DFT results

Task: estimate the vdW-DF2 result for K3SbS4 (Cmc21).
Answer: unit cell volume (Z = 4) 984.3 Å³

Q: What does BEEF-vdW give for Ge1 Hf1 O8 Pb2 (No. 44)?
A: The unit cell volume (Z = 2) is 311.9 Å³ and the volume per atom is 13.00 Å³.

Q: What does DFT-PBEsol give for the strontium ruthenium tantalum oxide Sr2RuTaO6 (No. 123)?
A: The unit cell volume (Z = 1) is 124.8 Å³.

Q: What does DFT (LDA) give for the silver indium tin antimonide Ag3In3SnSb (No. 6)?
A: The unit cell volume is 180.6 Å³ and the number of formula units Z is 1.